First-principles data

formula & space group & theory & result \\
\hline
Y$_{2}$Te$_{5}$O$_{13}$ & P$\bar{1}$, triclinic & r2SCAN with spin–orbit coupling & hole-band spin splitting 0.00 meV; valence-band spin-splitting strength α$_{v}$ 0.00 eV Å; CB spin splitting 0.00 meV; conduction-band spin-splitting constant α 0.00 eV Å \\
Fr$_{4}$TlBr$_{5}$ & I4, tetragonal & r2SCAN with spin–orbit coupling & hole-band spin splitting 1 meV; CB spin splitting 1 meV \\
La$_{2}$Si$_{4}$CN$_{6}$ & Pnma, orthorhombic & r2SCAN with spin–orbit coupling & hole-band spin splitting 0.00 meV; valence-band spin-splitting strength α$_{v}$ 0.00 eV Å; CB spin splitting 0.00 meV; conduction-band spin-splitting constant α 0.00 eV Å \\
BaSrCdBiAs & Cmc2$_{1}$, orthorhombic & r2SCAN with spin–orbit coupling & hole-band spin splitting 78 meV; valence-band spin-splitting strength α$_{v}$ 1.6 eV Å; CB spin splitting 76 meV; conduction-band spin-splitting constant α 1.6 eV Å \\
delta-calcium tellurite & - & r2SCAN with spin–orbit coupling & hole-band spin splitting 0.00 meV; CB spin splitting 0.00 meV \\
Sr$_{2}$LaInTe$_{4}$ & P2/m, monoclinic & r2SCAN with spin–orbit coupling & hole-band spin splitting 0.00 meV; valence-band spin-splitting strength α$_{v}$ 0.00 eV Å; CB spin splitting 0.00 meV; conduction-band spin-splitting constant α 0.00 eV Å \\
C11H8O4 & P-1 & r2SCAN with spin–orbit coupling & hole-band spin splitting 0.00 meV; valence-band spin-splitting strength α$_{v}$ 0.00 eV Å; CB spin splitting 0.00 meV; conduction-band spin-splitting constant α 0.00 eV Å \\
RbNaSe$_{3}$ & Cmc2$_{1}$, orthorhombic & r2SCAN with spin–orbit coupling & hole-band spin splitting 14 meV; CB spin splitting 2 meV \\
Rb2KCl3 & Immm & r2SCAN with spin–orbit coupling & hole-band spin splitting 0.00 meV; valence-band spin-splitting strength α$_{v}$ 0.00 eV Å; CB spin splitting 0.00 meV; conduction-band spin-splitting constant α 0.00 eV Å \\
Na5BiO5 & C2/m & r2SCAN with spin–orbit coupling & hole-band spin splitting 0.00 meV; valence-band spin-splitting strength α$_{v}$ 0.00 eV Å; CB spin splitting 0.00 meV; conduction-band spin-splitting constant α 0.00 eV Å \\
CsRbInCl$_{3}$ & C2/m, monoclinic & r2SCAN with spin–orbit coupling & hole-band spin splitting 0.00 meV; valence-band spin-splitting strength α$_{v}$ 0.00 eV Å; CB spin splitting 0.00 meV; conduction-band spin-splitting constant α 0.00 eV Å \\
C$_{9}$H$_{6}$BrNO & P2$_{1}$/c, monoclinic & r2SCAN with spin–orbit coupling & hole-band spin splitting 0.00 meV; valence-band spin-splitting strength α$_{v}$ 0.00 eV Å; CB spin splitting 0.00 meV; conduction-band spin-splitting constant α 0.00 eV Å \\
C$_{10}$H$_{8}$N$_{2}$O$_{4}$S & P$\bar{1}$, triclinic & r2SCAN with spin–orbit coupling & hole-band spin splitting 0.00 meV; valence-band spin-splitting strength α$_{v}$ 0.00 eV Å; CB spin splitting 0.00 meV; conduction-band spin-splitting constant α 0.00 eV Å \\
MgZnNI & Pnma, orthorhombic & r2SCAN with spin–orbit coupling & hole-band spin splitting 0.00 meV; valence-band spin-splitting strength α$_{v}$ 0.00 eV Å; CB spin splitting 0.00 meV; conduction-band spin-splitting constant α 0.00 eV Å \\
AgMgF$_{3}$ & R$\bar{3}$, rhombohedral & r2SCAN with spin–orbit coupling & hole-band spin splitting 0.00 meV; valence-band spin-splitting strength α$_{v}$ 0.00 eV Å; CB spin splitting 0.00 meV; conduction-band spin-splitting constant α 0.00 eV Å \\
GeO$_{2}$ (germanium oxide) & C2/m, monoclinic & r2SCAN with spin–orbit coupling & hole-band spin splitting 0.00 meV; valence-band spin-splitting strength α$_{v}$ 0.00 eV Å; CB spin splitting 0.00 meV; conduction-band spin-splitting constant α 0.00 eV Å \\